| crystal | space group | system | method | remark | result | experiment |
|---|---|---|---|---|---|---|
| Cs4Y3UTe8 | R-3m | - | r²SCAN+rVV10 | - | avg. Bader vol. (Cs) 40.1 Å^3; avg. Bader vol. (Y) 16.9 Å^3; avg. Bader vol. (U) 24.5 Å^3; avg. Bader vol. (Te) 49.6 Å^3 | - |
| luberoite (Pt5Se4) | - | - | SCAN | - | formation energy -0.44 eV per atom | formation enthalpy = -241.67 kJ/mol, or -0.27831 eV/atom |
| BaSr2I6 | C2/m | - | r²SCAN+rVV10 | - | energy above the ground-state hull 47 meV/atom; crystal binding energy relative to isolated atoms 3.60 eV per atom; theoretical density 4.19 g/cm³; energy of formation including the spin-orbit interaction -1.930 eV per atom | - |
| As2S1.5Se1.5 | P2_1/c | disordered solid solution | r²SCAN+rVV10 | - | avg. NN spacing (As–S) 2.28 Å; avg. NN spacing (As–Se) 2.42 Å | - |
| Sr16Co7SnTe8O48 | P-1 | - | r²SCAN+U | - | theoretical density 6.00 g/cm³; energy relative to the most stable decomposition products 35 meV/atom | - |
| KH7C3O3 | C2/m | - | r²SCAN+rVV10 and r²SCAN | - | Fröhlich coupling constant α for electrons 2.84; polaron binding energy for electrons 171 meV; electron polaron effective mass 1.9 m₀; Fröhlich coupling constant α for holes 4.44; stabilisation energy of the hole polaron 274 meV | - |
| CuAsS2 | Pnma | - | r²SCAN + SOC | The undoped crystal's own electrons and holes change the coefficient by 10 μV/K or more up to 10¹⁹ per cm³ at 600 K and up to 10²⁰ at 900 K, and the second set's often at heavier doping and lower temperature too. Those values, of which some even have their sign reversed, hang on the gap, and on giving electrons and holes the same relaxation time. r2SCAN usually makes a gap too narrow | intrinsic a-axis thermopower at room temperature 247 μV K⁻¹; intrinsic a-axis thermopower at 600 K 208 μV K⁻¹; intrinsic a-axis thermopower at 900 K 206 μV K⁻¹; intrinsic Seebeck coefficient along the b axis at room temperature -449 μV K⁻¹; intrinsic Seebeck coefficient along the b axis at 600 K -349 μV K⁻¹; intrinsic Seebeck coefficient along the b axis at 900 K -285 μV K⁻¹ | - |
| MoSn3S7Te | P3m1 | - | SOGGA | doubtful: it includes the strain energy of another functional's geometry | formation energy -0.35 eV per atom | - |
| NbO(PO4) | Cc | - | TASK | - | calculated band gap Eg 4.21 eV | - |
| SrGe5Br12 | C2/m | - | r²SCAN+rVV10 | - | hole mass along an axis tilted 25° from [10−1] 2.6 m₀; hole mass along an axis tilted 8° from [101] 2.8 m₀; hole eff. mass (b direction) 3.3 m₀ | - |
| cubic BAs | F-43m | C on As's site next to a vacancy of B | HSE06 hybrid DFT | shallow levels aren't counted | highest charge state in which the defect is stable 0 e; min. stable charge state -3 e | - |
| C11H14BrNO3 | P2_1 | - | r²SCAN+rVV10 shifted to the HSE06 gap | - | refractive index n (λ → ∞) 1.63; ε∞ 2.67; refractive index at a wavelength of 589 nm 1.65; Δn (long-wavelength limit) 0.081; refractive-index anisotropy at 589 nm 0.091; Vd 47 | - |
| TaNbPd2 | Pccm | 2 + 2 superlattice | GGA-PBEsol | - | V/N 16.1 A^3/atom | - |
| La5O2NS4 | C2/m | point defect F_O, site 4i at 0.5 0 0.09, in the growth that favours it most | r²SCAN with HSE06 band edges | further charges may be stable | E_f(q = +1, EF = E_VBM) -1.89 eV | - |
| In3SBr7 | P3m1 | - | r²SCAN + SOC | - | valence-band spin-splitting energy 22 meV; conduction-band spin splitting 0.00 meV | - |
| ordered AlAs0.8Sb0.2 | Imm2 | - | GGA-PBEsol | - | lowest zone-center optical phonon frequency (negative if imaginary) 60.33 cm-1 | - |
| CoAu3Al6 | P3m1 | - | MACE-MPA-0 (machine-learned potential) | - | V/N 16.5 A^3/atom | - |
| Cs3BaMn2F9 | P-3m1 | - | r²SCAN+U | - | magnetization M 0.00 μB/atom | - |
| PdAuF5 | P-1 | - | r2SCAN meta-GGA | - | elastic constant C44 31.6 GPa; elastic constant C55 18.2 GPa; elastic constant C66 9.9 GPa; elastic constant C14 9.0 GPa; elastic constant C15 -6.5 GPa; elastic constant C16 -2.7 GPa | - |
| KVCl6 | C2/c | - | r2SCAN meta-GGA | - | V/N 25.2 A^3/atom | - |
| AgCuCdGeS4 | Pmn21 | random alloy | r2SCAN meta-GGA | - | mixing enthalpy ΔH_mix 9.7 meV/atom; interaction parameter Ω 0.155 eV per shared site; theoretical density 4.72 g/cm³; departure of the cell volume from Vegard's law (positive if larger) -0.2 % | - |
| C8H4MnO4 | P2/c | - | r²SCAN+rVV10 | - | band gap pressure coefficient -107 meV/GPa; calculated V(dE_g/dV) 2.01 eV; calculated direct band gap deformation potential ∂Eg,dir/∂ln V 1.94 eV; d ln M/d ln V 0.02; bulk modulus (K) 18.8 GPa | - |
| SrCuP | F-43m | - | PBEsol+D3(BJ) | - | average electron effective mass 0.10 m₀ | - |
| Ca6Sb2PS | P21/c | 121Sb Mössbauer spectrum | r²SCAN+rVV10 | - | Sb Mössbauer isomer shift with respect to InSb 1.37 mm/s; nuclear quadrupole coupling constant of antimony 2.73 mm/s; Sb-site Vzz -6.22 ×10²¹ V/m²; Sb-site field-gradient asymmetry parameter 0.52 | - |
| Ca2RhSnO6 | P21/c | - | r2SCAN meta-GGA | - | vibrational Helmholtz energy A_vib at 50 K 63 meV/atom; vibrational Helmholtz energy A_vib at 100 K 61 meV/atom; vibrational Helmholtz energy A_vib at 200 K 53 meV/atom; vibrational Helmholtz energy A_vib at 298 K 37 meV/atom; vibrational Helmholtz energy A_vib at 600 K -49 meV/atom; vibrational Helmholtz energy A_vib at 1000 K -219 meV/atom | - |
| KSrRhO3 | C2/m | - | r2SCAN meta-GGA | - | V/N 16.0 A^3/atom | - |
| Mg11Rh2 | I-43m | - | r2SCAN meta-GGA | - | Rh-site Vzz 0.62 ×10²¹ V/m²; Rh-site field-gradient asymmetry parameter 0.00 | - |
| ZnInAsTe | R3m | point defect Mg_In, in the growth that favours it most | r²SCAN+rVV10 with HSE06 band edges | - | midgap formation energy 0.52 eV | - |
| Ti2NbAu | P4/mmm | - | r2SCAN meta-GGA | - | avg. Bader charge (Ti) 1.05 e; avg. Bader charge (Nb) -0.56 e; avg. Bader charge (Au) -1.54 e | - |
| LiNbIrIn | F-43m | - | r2SCAN meta-GGA | - | energy above the ground-state hull 0.0 meV/atom; crystal binding energy relative to isolated atoms 4.91 eV per atom; theoretical density 10.65 g/cm³; energy of formation including the spin-orbit interaction -0.521 eV per atom | - |
| MgHg2Se2Te | Imm2 | - | r2SCAN meta-GGA | - | lowest zone-center optical phonon frequency (negative if imaginary) 20.65 cm-1 | - |
| ordered Cd0.25Hg0.75S | R3m | -1.2% uniaxial strain along [11-20] | r2SCAN meta-GGA | - | elastic strain energy 0.527 meV/atom; uniaxial stress σ (positive in tension) -0.517 GPa | - |